Computed values

1. orthorhombic calcium tin oxide: r2SCAN meta-GGA depth of the self-trapped hole's level 1.68 eV, hole self-trapping energy 0.58 eV, depth of the level of a hole self-trapped on O 1.68 eV